Calculated properties

Ca0.75Sc0.25Cu2Si2 (I4/mmm), random alloy; r²SCAN; heat of mixing: 5.4 meV atom⁻¹; regular-solution coefficient of the mixing energy: 0.143 eV per shared site; ρ: 4.77 g cm⁻³; excess volume relative to Vegard's law: -0.1 %
Ga1.5V0.5O3 (R-3c), random solid solution; r2SCAN+U; heat of mixing: 13.9 meV atom⁻¹; regular-solution coefficient of the mixing energy: 0.186 eV per shared site; net spin magnetization: 0.00 μB per atom; ρ: 6.03 g cm⁻³; excess volume relative to Vegard's law: 0.4 %
Zr0.625Ce0.375O2 (P42/nmc), random alloy; r²SCAN; heat of mixing: 54.8 meV atom⁻¹; regular-solution coefficient of the mixing energy: 0.702 eV per shared site; ρ: 6.47 g cm⁻³; excess volume relative to Vegard's law: -2.4 %
Sr0.75Ca0.25Rh2Ge2 (I4/mmm), random solid solution; r²SCAN; heat of mixing: 3.1 meV atom⁻¹; regular-solution coefficient of the mixing energy: 0.083 eV per shared site; ρ: 7.56 g cm⁻³; excess volume relative to Vegard's law: -0.1 %
CaRu0.75Sn0.25O3 (Pnma), random solid solution; r²SCAN; heat of mixing: 15.7 meV atom⁻¹; regular-solution coefficient of the mixing energy: 0.419 eV per shared site; net spin magnetization: 0.30 μB per atom; ρ: 5.54 g cm⁻³; excess volume relative to Vegard's law: 0.1 %
Cu2GeTe0.733S2.267 (Imm2), random solid solution; r2SCAN+rVV10; heat of mixing: 32.7 meV atom⁻¹; regular-solution coefficient of the mixing energy: 0.354 eV per shared site; ρ: 5.09 g cm⁻³; excess volume relative to Vegard's law: 0.0 %
Zr2NiP1.5As0.5 (P63/mmc), random alloy; r²SCAN; heat of mixing: 3.1 meV atom⁻¹; regular-solution coefficient of the mixing energy: 0.041 eV per shared site; ρ: 6.58 g cm⁻³; excess volume relative to Vegard's law: 0.0 %
Co0.5Ru0.5 (P6_3/mmc), random solid solution; r²SCAN; heat of mixing: 158.2 meV atom⁻¹; regular-solution coefficient of the mixing energy: 0.633 eV per shared site; net spin magnetization: 0.88 μB per atom; ρ: 10.86 g cm⁻³; excess volume relative to Vegard's law: 1.9 %
Pb0.5Mn0.5Se (Fm-3m), random alloy; r2SCAN+rVV10; heat of mixing: 67.4 meV atom⁻¹; regular-solution coefficient of the mixing energy: 0.539 eV per shared site; net spin magnetization: 0.00 μB per atom; ρ: 7.04 g cm⁻³; excess volume relative to Vegard's law: 3.3 %
Ti0.75Nb2.25Se4 (P6_3/m), random solid solution; r²SCAN; heat of mixing: 14.6 meV atom⁻¹; regular-solution coefficient of the mixing energy: 0.182 eV per shared site; ρ: 6.04 g cm⁻³; excess volume relative to Vegard's law: 0.2 %